Simulation summary

## LaSrMgIn in F$\bar{4}$3m
r²SCAN results
density of electronic states g(E) within roughly 0.2 eV on either side of the Fermi level: 0.626 states/eV per atom
mean carrier speed at the Fermi energy: 3.565 10⁵ m/s
Drude plasma energy ħω_p averaged over directions: 2.761 eV
⟨ρλ⟩ (orientational average): 28.93 10⁻¹⁶ Ω m²